When tetragonal FeHf₂Si₂ (P4/mbm) is calculated with PBEsol+DMFT, the Sommerfeld parameter γ is 11.130 mJ/(mol K²).
When a (001) film of Pd₄Ni (around 9 Å thick, {100} surface in the parent cubic setting) is calculated with PBEsol+DMFT, the Sommerfeld parameter γ is 40.050 mJ/(mol K²).
We ran PBEsol+DMFT on monoclinic Fe₅Co₃B₈ (Cm) and found that its Sommerfeld parameter γ is 100.98 mJ/(mol K²).
When rhombohedral VSe₂ (R-3m) is calculated with PBEsol+DMFT, the Sommerfeld parameter γ is 12.744 mJ/(mol K²).
When trigonal Ta₃Nb₂CrC₆ (P3m1) (-3% uniaxial deformation along [1-100]) is calculated with PBEsol+DMFT, the Sommerfeld parameter γ is 35.51 mJ/(mol K²).
When orthorhombic MnInSi (Pmmm) is calculated with PBEsol+DMFT, the Sommerfeld parameter γ is 23.121 mJ/(mol K²).
When orthorhombic WMn₂Si (Cmmm) is calculated with PBEsol+DMFT, the Sommerfeld parameter γ is 4.248 mJ/(mol K²).
We ran PBEsol+DMFT on orthorhombic RhCo₅Ir₃ (Imm2) and found that its Sommerfeld parameter γ is 45.549 mJ/(mol K²).
When Hf4Fe4Co2Rh2AlIn3 (Fmm2) is calculated with PBEsol+DMFT, the Sommerfeld parameter γ is 11.41 mJ/(mol K²).
When tetragonal Ti₄WC₄ (I4/m) is calculated with PBEsol+DMFT, the Sommerfeld parameter γ is 8.694 mJ/(mol K²).
When orthorhombic Co₃Ni (Pmmn) is calculated with PBEsol+DMFT, the Sommerfeld parameter γ is 80.48 mJ/(mol K²).
When monoclinic VRe (P2₁/m) is calculated with PBEsol+DMFT, the Sommerfeld parameter γ is 3.012 mJ/(mol K²).
We ran PBEsol+DMFT on trigonal Ti₂N (P-3m1) and found that its Sommerfeld parameter γ is 11.076 mJ/(mol K²).
We ran PBEsol+DMFT on tetragonal Hf₄MnGa (P4/mcc) and found that its Sommerfeld parameter γ is 22.764 mJ/(mol K²).
When V2W3N5 (P-6m2) is calculated with PBEsol+DMFT, the Sommerfeld parameter γ is 12.57 mJ/(mol K²).
When tetragonal VCrFe (P4/nmm) is calculated with PBEsol+DMFT, the Sommerfeld parameter γ is 23.388 mJ/(mol K²).
When a (110) film of Ti₂VSn (roughly 12 angstroms thick, using the ordered phase's crystallographic axes, outermost tin atoms replaced by silicon) is calculated with PBEsol+DMFT, the Sommerfeld parameter γ is 19.672 mJ/(mol K²).
We ran PBEsol+DMFT on tetragonal TaTiCo₆ (I4mm) (1:1 superlattice) and found that its Sommerfeld parameter γ is 43.176 mJ/(mol K²).
We ran PBEsol+DMFT on TiIrRhIn (I-4m2) and found that its Sommerfeld parameter γ is 3.052 mJ/(mol K²).
When NiCuPTe2 (Cmc21) is calculated with PBEsol+DMFT, the Sommerfeld parameter γ is 6.210 mJ/(mol K²).
When hexagonal Hf₂VB₆ (P6/mmm) is calculated with PBEsol+DMFT, the Sommerfeld parameter γ is 11.907 mJ/(mol K²).
We ran PBEsol+DMFT on VNbWC3 (I4mm) (+0.5% uniaxial strain along [100]) and found that its Sommerfeld parameter γ is 7.860 mJ/(mol K²).
We ran PBEsol+DMFT on SrNiAl2 (Cmcm) and found that its Sommerfeld parameter γ is 4.756 mJ/(mol K²).
We ran PBEsol+DMFT on orthorhombic VGe₂ (Pnma) and found that its Sommerfeld parameter γ is 6.528 mJ/(mol K²).
When tetragonal ZrRuN (P4/nmm) is calculated with PBEsol+DMFT, the Sommerfeld parameter γ is 6.387 mJ/(mol K²).
We ran PBEsol+DMFT on monoclinic Y₂VIrRh₂ (C2/m) and found that its Sommerfeld parameter γ is 10.116 mJ/(mol K²).
When tetragonal Ir₃Co₅ (I-4m2) is calculated with PBEsol+DMFT, the Sommerfeld parameter γ is 68.976 mJ/(mol K²).
We ran PBEsol+DMFT on a (001)-oriented surface of orthorhombic FeCo₂Al₈ (Immm) (t_film = 10.6 Å) (remark: not the ground state) and found that its Sommerfeld parameter γ is 13.86 mJ/(mol K²).
When rutile VO₂ (P4₂/mnm) is calculated with PBEsol+DMFT, the Sommerfeld parameter γ is 21.201 mJ/(mol K²).
When infinite-layer LaNiO₂ (biaxial ε_∥ = -1%, (100) plane) is calculated with PBEsol+DMFT (remark: doubtful: the differences between the cells may be largely numerical noise or rounding), the Sommerfeld parameter γ is 25.492 mJ/(mol K²).
When WTi2S6 (C2/m) is calculated with PBEsol+DMFT, the Sommerfeld parameter γ is 11.142 mJ/(mol K²).
We ran PBEsol+DMFT on CaRuIrSi2 (I-4m2) and found that its Sommerfeld parameter γ is 6.465 mJ/(mol K²).